Compound & Space group & Method & Result \\
\hline
cubic Ta4Ge3C & P-43m & RPBE & conventional cell volume (Z = 1) 175.0 Å³ \\
rhombohedral WSO6 & R-3 & PBE & conventional cell volume (hexagonal axes) 246.7 Å³; number of atoms in the cell 24 \\
monoclinic K2CrHf2S6 (potassium chromium hafnium sulfide) & C2/m & r2SCAN & conventional cell volume (Z = 2) 532.6 Å³ \\
orthorhombic intermetallic MoIr2Al8 & Immm & r2SCAN & conventional cell volume (Z = 2) 331.8 Å³ \\